| formula | symmetry | functional | result |
|---|---|---|---|
| CCoHo2 | P63/mmc | r²SCAN | unit cell volume 149.6 Å³; number of atoms in the cell 8; volume per atom 18.70 Å³ |
| Ni7O11V2 | P-1 | r2SCAN+U | unit cell volume 196.4 Å³; number of atoms in the cell 20 |
| KLi2YP2 | P-3m1 | r2SCAN+rVV10 | unit cell volume (6 atoms) 126.3 Å³ |
| Ir2Sb2SiTe | P21 | HSEsol | unit cell volume (12 atoms) 242.5 Å³ |
| SnTe3Y | R3m | r²SCAN | unit cell volume (hexagonal axes) 514.1 Å³; number of atoms in the cell 15 |
| GeILa | P-3m1 | r2SCAN+rVV10 | unit cell volume 194.4 Å³; number of formula units Z 2; volume per atom 32.40 Å³ |
| As2Bi2GaIn3 | Pmm2 | r2SCAN+D4 | unit cell volume (8 atoms) 250.4 Å³; volume per atom 31.30 Å³ |
| LiZn3 | P63/mmc | r²SCAN | unit cell volume 110.3 Å³; number of formula units Z 2 |
| Al5Ir | I4/mcm | r²SCAN | unit cell volume 397.2 Å³; number of atoms in the cell 24 |
| CoLaSi | P4/nmm | r²SCAN | unit cell volume 121.4 Å³; number of formula units Z 2; volume per atom 20.23 Å³ |
| TlSe-type GaInTe2 | I4/mcm | r2SCAN+rVV10 | unit cell volume 477.0 Å³; number of formula units Z 4; volume per atom 29.81 Å³ |
| hcp Co | - | r²SCAN | unit cell volume (2 atoms) 21.24 Å³; volume per atom 10.62 Å³ |
| Y3Sc2InN6 | P2/m | HSE06 | unit cell volume (12 atoms) 158.4 Å³; volume per atom 13.20 Å³ |
| BMnN2 | P-6m2 | rev-vdW-DF2 | unit cell volume 49.68 Å³; number of atoms in the cell 4 |
| AlGaGeRu2 | I41/amd | r2SCAN-L | unit cell volume 558.4 Å³; number of formula units Z 8 |
| DyPPt | P-6m2 | GGA-PBE | unit cell volume (3 atoms) 57.45 Å³ |
| HfGe4Bi5 | P-3m1 | r2SCAN+rVV10 | unit cell volume 2244 Å³; number of atoms in the cell 80; volume per atom 28.05 Å³ |
| Li2NbSe6Ta | R3 | SevenNet-0 (machine-learned potential) | unit cell volume (hexagonal axes, 30 atoms) 681.7 Å³ |
| HfPdZr2 | P4/mmm | BLYP | unit cell volume (Z = 1) 85.75 Å³ |
| Cr2Se4Tc | C2/m | r2SCAN+rVV10 | unit cell volume (Z = 2) 264.6 Å³; volume per atom 18.90 Å³ |
| AsClTe | P63mc | HSE06+D3 | unit cell volume 152.0 Å³; number of formula units Z 2 |
| In3GaS6 | R3 | MACE-MPA-0 (machine-learned potential) | unit cell volume (hexagonal axes) 649.3 Å³; number of atoms in the cell 30 |
| cubic CNb | - | GGA-PBE | unit cell volume (Z = 4) 90.34 Å³ |
| Bi6O12Te | R-3 | GGA-PBEsol | unit cell volume (hexagonal axes) 868.4 Å³; number of formula units Z 3 |
| BaO2Y2 | I4/mmm | LDA | unit cell volume 269.4 Å³; number of atoms in the cell 10; volume per atom 26.94 Å³ |
| TiMoRu6 | P4/mmm | PET-OMAD-S (machine-learned potential) | unit cell volume 110.3 Å³; number of atoms in the cell 8; volume per atom 13.79 Å³ |
| Cs2Hg2SnTe4 | C2/m | GGA-PBEsol | unit cell volume 660.3 Å³; number of atoms in the cell 18 |
| CoGe2 | C2/m | r²SCAN | unit cell volume 171.0 Å³; number of formula units Z 4 |
| AlN7Sc6 | R-3 | r²SCAN | unit cell volume (hexagonal axes, 42 atoms) 460.9 Å³ |
| AlLaSe2 | Pmn21 | PET-OMat-S (machine-learned potential) | unit cell volume 196.8 Å³; number of atoms in the cell 8 |
| Cd6SSe4Te | C222 | r²SCAN | unit cell volume 702.4 Å³; number of atoms in the cell 24 |
| PbSSe | P4/mbm | HSE06 | unit cell volume 305.0 Å³; number of atoms in the cell 12; volume per atom 25.42 Å³ |